With r²SCAN, we obtain for Ta₇Cr (Pmmm) a conventional cell volume (8 atoms) of 138.3 Å³.
With r²SCAN, we obtain for Er₂Ni₂In (P4/mbm) a conventional cell volume of 190.5 Å³, a number of atoms in the cell of 10 and a volume per atom of 19.05 Å³.
With r²SCAN, we obtain for Gd₇Tl₃C₂ (Cmmm) a conventional cell volume of 598.1 Å³, a number of formula units Z of 2 and a volume per atom of 24.92 Å³.
Calculations on Ca₂MnRuGe₂ (P4/nmm) with r²SCAN yield a conventional cell volume (Z = 2) of 252.7 Å³ and a volume per atom of 21.06 Å³.
With r²SCAN, we obtain for rock-salt sodium iodide a conventional cell volume of 267.9 Å³ and a number of atoms in the cell of 8.
With r²SCAN, we obtain for Ba2In (Pnma) a conventional cell volume (Z = 4) of 530.8 Å³.
With r²SCAN, we obtain for Fr2Se3 (Cmc21) a conventional cell volume of 823.7 Å³, a number of formula units Z of 4 and a volume per atom of 41.18 Å³.
Calculations on Ga₃AlP₄ (I4̄2m) with r²SCAN yield a conventional cell volume of 325.4 Å³, a number of formula units Z of 2 and a volume per atom of 20.34 Å³.
Calculations on MgH₂CdO₂Cl₂ (P3m1) with HSE yield a conventional cell volume of 115.2 Å³ and a number of formula units Z of 1.
With PET-MAD-S 1.6 (machine-learned potential), we obtain for ZrWN (P4/nmm) a conventional cell volume (6 atoms) of 84.96 Å³.
Calculations on Hg3ZnSe4 (I-42m) with r²SCAN+rVV10 yield a conventional cell volume (16 atoms) of 435.2 Å³.
Calculations on LiCu₂TaSeS₃ (Ima2) with GGA-PBEsol yield a conventional cell volume of 725.0 Å³ and a number of formula units Z of 4.